First-principles data

| Compound | Symmetry | Case | Functional | LDA energy relative to the mixture of competing phases [meV/atom] |
|---|---|---|---|---|
| OTiV3 | P4/nmm, #129 | compare: mixture | LDA against the same mixture relaxed again | 2 |
| C8Sn3Zr9 | R-3m, #166 | compare: mixture | LDA against the same mixture relaxed again | 79 |
| calcite-type aluminum orthoborate | R-3c, #167 | compare: mixture | LDA against the same mixture relaxed again | -17 |